First-principles data

With r²SCAN, we obtain for ZrZnAg [#129] a density of 8.069 g/cm³, a mean distance to the nearest neighbour of 2.773 Å, a lattice constant a of 3.135 Å, a lattice constant c of 11.07 Å and a mean distance from the Zn site to its 14 nearest neighbours of 3.049 Å. Calculations on La5Ge4 [#62] with r²SCAN+rVV10 yield a density of 6.37 g/cm³, an energy above competing phases of 13 meV/atom, a cohesive energy of 5.12 eV/atom and a states at Fermi level of 0.31 per eV per atom. Calculations on CoPd2Se2 [#72] with GGA-PBEsol yield a density of 9.32 g/cm³, an energy above competing phases of -41 meV/atom and a states at Fermi level of 0.59 per eV per atom. Measurements on AgInS2 (I-42d) find a density of 5 g/cm³ (chalcopyrite, low-temperature form). Calculations on chalcopyrite AgInS2 with r²SCAN yield a density of 4.83 g/cm³ and an energy above competing phases of -32 meV/atom. With r²SCAN, we obtain for Cu2HgTiSe4 [#111] a density of 5.71 g/cm³, an energy above competing phases of -21 meV/atom and a cohesive energy of 3.54 eV/atom. With r²SCAN, we obtain for SiCN2 [#31] a density of 3.165 g/cm³, a mean distance to the nearest neighbour of 1.537 Å, a lattice constant a of 2.633 Å, a lattice constant b of 4.428 Å, a lattice constant c of 6.129 Å and a mean distance from C to its 4 nearest neighbours of 1.622 Å. Calculations on Ca2PtN2 [#139] with r²SCAN yield a density of 6.27 g/cm³, an energy above competing phases of -13 meV/atom and a cohesive energy of 4.74 eV/atom. With r²SCAN, we obtain for HfSn3 [#221] a density of 9.32 g/cm³, an energy above competing phases of 348 meV/atom, a cohesive energy of 3.89 eV/atom and a states at Fermi level of 0.68 per eV per atom. With r²SCAN, we obtain for Zn2FeAl3O8 [#166] a density of 4.82 g/cm³, an energy above competing phases of 20 meV/atom and a cohesive energy of 5.50 eV/atom. With r²SCAN, we obtain for Rh2FeGa [#63] a density of 10.24 g/cm³, a cohesive energy of 5.10 eV/atom and a states at Fermi level of 0.386 per eV per atom. Calculations on La4In [#87] with r²SCAN yield a density of 6.69 g/cm³, an energy above competing phases of 25 meV/atom, a cohesive energy of 3.91 eV/atom and a states at Fermi level of 1.14 per eV per atom. Calculations on SnReCl6 [P-31c] with r²SCAN+rVV10 yield a density of 3.79 g/cm³, an energy above competing phases of 45 meV/atom and a cohesive energy of 3.43 eV/atom.